Computed values

| crystal | symmetry | functional | result |
|---|---|---|---|
| GeMo₃₁O₄₇N | No. 1 | r2SCAN+U | cell volume V (Z = 1) 956.0 Å³ |
| Rb6AuO2I | Fm-3m | r2SCAN meta-GGA | cell volume V (40 atoms) 1362 Å³ |
| Ni₃Sc₅ | No. 123 | HSEsol+SOC | cell volume V 142.2 Å³; number of atoms in the cell 8 |
| Ti3Co3Ge2Si | P-62m | DFT (PBEsol) | cell volume V (9 atoms) 117.0 Å³ |